Calculated properties

PBEsol predicts that the (101) surface plane of platinum palladium germanide (Pt4Pd5Ge4) in I4/m, No. 87 (slab thickness = 7.4 Å) has an electronic density of states near the Fermi level (within about 0.2 eV) of 0.461 states/eV per atom.
r²SCAN + spin-orbit coupling gives electrons as charge carriers in chalcopyrite zinc silicon phosphide in I-42d, No. 122 a peak relaxation-time-normalized power factor at 300 K of 12 ×10¹⁰ W/(m K² s), a peak relaxation-time-normalized power factor at 600 K of 34 ×10¹⁰ W/(m K² s) and a peak relaxation-time-normalized power factor at 900 K of 62 ×10¹⁰ W/(m K² s).
HSE06 gives copper zinc gold fluoride (CuZnAuF6) in C2/c, No. 15 a calculated smallest direct band-gap energy Eg,dir of 2.92 eV and a calculated fundamental gap including spin–orbit effects of 2.89 eV.
r²SCAN predicts that ScMgCu2 intermetallic in P4/mmm, No. 123 has a reflectance trough wavelength of 420 nm and a dip reflectance of 39 %.
r²SCAN+rVV10 predicts that P63/mmc SrCuAs(10-10) on P213 FeSi(100) has a work of separation W_sep of 1.64 J m⁻², a minimum atom–atom distance between film and substrate of 2.27 Å and an interfacial dipole of -0.98 eV.
r²SCAN predicts that the 4H-SiC–a-Al2Ti2O7 interface (remark: a learned potential made the glass) has a density of the dielectric of 3.14 g/cm³ and an optical permittivity of the dielectric of 3.65.
r²SCAN gives the (110) surface plane of TiNb2Cu intermetallic in P4/nmm, No. 129 a surface formation energy of 2.04 J m⁻².
r²SCAN predicts that Mn2CoRhAs2 in Pm has a magnetization of 0.92 T and a spin polarization of the density of states at the Fermi level of -17 %.
r²SCAN gives lead yttrium silver sulfide (PbYAgS3) in C2/m, No. 12 a dNN(Ag–S) of 2.53 Å, a dNN(Y–S) of 2.74 Å and a dNN(Pb–S) of 2.99 Å.
HSE06 predicts that Al2SnO5 in C2/c has a calculated smallest direct band-gap energy Eg,dir of 4.12 eV and a calculated fundamental gap including spin–orbit effects of 4.01 eV.
r²SCAN gives the (100) surface plane of FeO(O2) in Imma, No. 74 a workfunction of 6.60 eV.
PBEsol gives Zr2FeIn intermetallic in P4/mmm, No. 123 a lowest optical-branch frequency at the BZ center (negative for an imaginary mode) of 80.62 1/cm.
r²SCAN+U and HSE06 gives magnesium zinc nickel oxide (Mg14ZnNiO16) in Pmmm, No. 47 an εs of 10.4.
r²SCAN gives lead lanthanum vanadium oxide (PbLa3VO8) in Cmcm, No. 63 (T = 600 K) a median mean free path of heat carriers of 5.6 nm, a thermal-conductivity-weighted median phonon group velocity of 2.1 km/s and a median heat-carrier lifetime of 2.9 ps.
r²SCAN gives ytterbium cobalt silicide (YbCo2Si2) in I4/mmm, No. 139 a cell volume per atom of 14.3 Å³/atom.
r²SCAN+rVV10 gives C12H8N2O6U in Cc, No. 9 an elastic constant C11 of 35.8 GPa, an elastic constant C12 of 9.2 GPa, an elastic constant C13 of 13.2 GPa, an elastic constant C22 of 17.4 GPa, an elastic constant C23 of 10.8 GPa and an elastic constant C33 of 42.2 GPa.
HSE06 gives MgAlIO6 in P42nm, No. 102 a calculated smallest direct band-gap energy Eg,dir of 3.48 eV and a calculated fundamental gap including spin–orbit effects of 3.49 eV.
r²SCAN+rVV10 predicts that strontium calcium lead chloride (SrCaPbCl6) in P42nm, No. 102 has an electron effective mass of 4.50 m0.
r²SCAN+rVV10 gives glassy silicon strontium oxynitride (Sr/(Si+Sr) = 0.07, N/(N+O) = 0.67) (remark: a learned potential made the glass) a harmonic specific heat at 100 K of 0.186 J/(g K), a harmonic specific heat at 150 K of 0.326 J/(g K), a harmonic specific heat at 200 K of 0.453 J/(g K), a harmonic specific heat at 250 K of 0.564 J/(g K), a harmonic specific heat at 300 K of 0.657 J/(g K) and a harmonic specific heat at 400 K of 0.797 J/(g K).
r²SCAN gives TcAu2Tl5 intermetallic in P21/m, No. 11 a cell volume per atom of 25.6 Å³/atom.
PBEsol+DMFT at 600 K with a fixed double counting, paramagnetic predicts that L21 Mn2TiSi (double counting: fixed, bands: pbesol, kelvin: 600) has a DMFT bandgap Eg in the PM phase of 0.0 eV, a correlation-induced mass enhancement calculated with DMFT of 1.92, a DMFT electronic specific heat coefficient per formula unit of 26.1 mJ/(mol K²), a local magnetic moment at long times in dynamical mean-field theory of 0.81 μB and an instantaneous on-site magnetic moment m_inst (DMFT) of 2.05 μB.
r²SCAN+U predicts that LaCrTeO6 in P-31c has a maximum local magnetic moment of 2.43 μB, a magnetization of 0.00 T and a magnetic energy difference ΔE = E_other − EFM (lowest-energy other order) of -5 meV per magnetic atom.
r²SCAN+SOC predicts that C12H4I4O2S4 in P-1, No. 2 has a calculated band gap of 0.00 eV.
r²SCAN gives Rh12Ir3Pt intermetallic in P4/mmm, No. 123 a real part of the dielectric constant at a wavelength of 633 nm of -37 and an Im(ε) at 633 nm of 35.